Computed values

r²SCAN+rVV10 predicts that C16H28N2NiO10S4 (P-1) has an energy offset between the first and second valence bands of 0.02 eV.